DFT results

## PtSe (P42/mmc), at 300 K
r2SCAN results
κ_lat: 38 W/(m·K)
isotopically pure κph: 39 W/(m·K)
lattice thermal conductivity including grain-boundary scattering (100 nm grains): 15 W/(m·K)
lattice contribution to the thermal diffusivity: 21 mm²/s
CV/V: 1.79 MJ/(m³ K)
heat-capacity-weighted relative anharmonic linewidth (% of phonon frequency): 0.34

## W2Fe3Pt4 (C2/m)
r2SCAN results
principal component of the electric field gradient at the tungsten site: 6.09 ×10²¹ V/m²

## CsTbZnS3 (Cmcm)
r2SCAN+rVV10 results
hole mass along the a-axis: 0.36 m0
hole effective mass along [001]: 3.2 m0
b-axis hole mass mh,b: 6.2 m0

## InTiPSe5 (C2/m)
r2SCAN+rVV10 results
conduction-band density-of-states effective mass: 3.8 m0
CB effective density of states at room temperature: 1.9e+20 cm^-3
energy distance from the lowest conduction band to the next: 0.33 eV
effective mass (holes): 0.74 m0
DOS effective mass m*_DOS (holes): 1.5 m0
effective density of states for holes at room temperature: 4.5e+19 cm^-3

## CaRh3B2 (P6/mmm), calculated at 600 K
r2SCAN results
remark: metallic, and in good metals electrons carry most of the heat; by r2SCAN, their part is 78 W/(m K) at 300 K; the lattice part leaves out scattering by electrons, so may be too high
lattice thermal conductivity along the a axis: 4.9 W/(m·K)
lattice thermal conductivity along [010]: 4.9 W/(m·K)
c-axis phonon thermal conductivity kph: 13 W/(m·K)

## LiCaSb (Pnma), (100)-oriented surface, Ca-terminated, with Li beneath, from the bulk band edges
r2SCAN results
E_vac − E_VBM: 2.0 eV

## PbCrO4 (Pnma)
HSE06 results
calculated minimum direct band gap: 2.94 eV
calculated band gap including spin-orbit coupling: 2.82 eV
calculated direct band gap with SOC: 2.84 eV
lab value: PbCrO4 (P21/c): band gap 2.3 eV

## HfTe5 (Cmcm), holes
r2SCAN + spin-orbit coupling results
remark: The undoped crystal's own electrons and holes change the coefficient by 10 μV/K or more up to 10¹⁹ per cm³ at 300 K, up to 10²⁰ at 600 K and up to 10²⁰ at 900 K, and the second set's often at heavier doping and lower temperature too. Those values, of which some even have their sign reversed, hang on the gap, and on giving electrons and holes the same relaxation time. r2SCAN can close a real gap. HSE06 gives these bands a gap of 0.06 eV
Seebeck coefficient at 600 K and a carrier concentration of 1e+18 cm⁻³: -73 μV K⁻¹
Seebeck coefficient at 600 K and a carrier concentration of 1e+19 cm⁻³: -44 μV K⁻¹
Seebeck coefficient at 600 K and a carrier concentration of 1e+20 cm⁻³: 95 μV K⁻¹

## Li2Co3O6 (Cc)
HSE06 results
calculated minimum direct band gap: 2.69 eV

## RaPb3O4 (P-62c)
r2SCAN results
minimum lead–oxygen bond distance d_min: 2.19 Å
minimum radium–oxygen bond distance d_min: 2.93 Å

## CsBaVS4 (P2_1/m)
r2SCAN+rVV10 results
b-axis electron effective mass: 2.7 m0
electron mass 4° off the a-axis: 4.2 m0
electron effective mass at 4° from c*: 5.7 m0

## CsGd(CO3)2 (P-1)
r2SCAN results
energy above the convex hull: 0.0 meV/atom
E_coh per atom: 5.99 eV per atom
calculated density: 4.77 g/cm^3

## TiW3N4 (Pm-3m)
r2SCAN results
mean atomic volume: 10 Å³/atom

## Nd5Mg2 (C2/c)
r2SCAN results
resistivity ρ at 300 K: 413 micro-ohm cm

## BaGa2Ge2 (P-3m1), (10-11) surface, 6.7 Å film
PBEsol results
D(E) averaged from about 0.2 eV below to about 0.2 eV above EF: 0.136 states/eV per atom

## BeB2O4 (I-4)
r2SCAN results
calculated minimum direct band gap: 7.93 eV